First-principles data

compound	space group	system	functional	result
Ag6ZnAl	#123	-	r2SCAN	average Bader charge of Ag -0.22 e; average Bader charge of Zn 0.32 e; average Bader charge of Al 1.01 e
Cs2V4O9	#84	600 K	r²SCAN+U	median phonon group velocity (heat-carrying modes, minimum-κ direction) 1.3 km s⁻¹; median lifetime of heat-carrying phonons along the direction of lowest thermal conductivity 3.1 ps
Rb3Fe2I8	#1	-	HSE06	highest Fe on-site moment magnitude within atom-centered spheres 3.88 μB; highest I on-site moment magnitude within atom-centered spheres 0.13 μB
Rb3ScPu2S6	#12	-	r²SCAN+rVV10 shifted to the HSE06 gap	refractive index in the long-wavelength limit 2.18; electronic contribution to the dielectric constant 4.77; index of refraction n for 589 nm light 2.31; double refraction at long wavelengths 0.199; birefringence at 589 nm 0.294; energy at which direct absorption first reaches 1 per micrometre 2.53 eV
C8H20ClLiO8	#15	-	r²SCAN+rVV10	mean Li Bader volume 3.1 Å³; mean H Bader volume 6.4 Å³; mean C Bader volume 8.1 Å³; mean O Bader volume 14.6 Å³; mean Cl Bader volume 5.5 Å³
Li3RhO4	#12	-	r²SCAN shifted to the HSE06 gap	refractive index in the long-wavelength limit 2.58; electronic contribution to the dielectric constant 6.66; index of refraction n for 589 nm light 3.23; double refraction at long wavelengths 0.720; birefringence at 589 nm 1.322; energy at which direct absorption first reaches 1 per micrometre 2.13 eV
PbNiIO6	#149	-	HSE06	theoretical lowest direct bandgap 1.74 eV; theoretical electronic band gap Eg with SOC included 1.68 eV
LiOsCl6	#12	-	HSE06	theoretical band gap Eg 1.82 eV
TiRuBeSn	F-43m	-	r2SCAN	volume per atom 14.7 Å³ per atom
YWN3	#11	substitutional manganese impurity at the tungsten site (MnW)	HSE06	(+1/0) CTL above the VBM 0.03 eV; (+1/0) CTL below the CBM 2.36 eV; (0/−1) CTL above the VBM 0.76 eV; (0/−1) CTL below the CBM 1.62 eV; (−1/−2) CTL above the VBM 1.31 eV; (−1/−2) CTL below the CBM 1.07 eV
Na2NiF4	#61	-	r²SCAN+U	ΔE_hull 15 meV atom⁻¹; volumetric mass density 3.49 g cm⁻³
alpha-polonium	-	-	r²SCAN+rVV10	ε″ (interband, 3 eV) 0.04; ε″ (interband, 5 eV) 0.04